Calculated properties

crystal & symmetry & case & method & binding energy of the first direct exciton [eV] & lowest dipole-allowed exciton energy [eV] & real part of the complex refractive index at 589 nm with excitonic effects \\
\hline
ZnTiO3 & P-1 & -1% biaxial strain in the (001) plane & HSE06+BSE & 1.190 & 4.153 & 2.059 \\
ScGaNb2O8 & P-1 & - & HSE06+BSE & 0.527 & 4.413 & 2.339 \\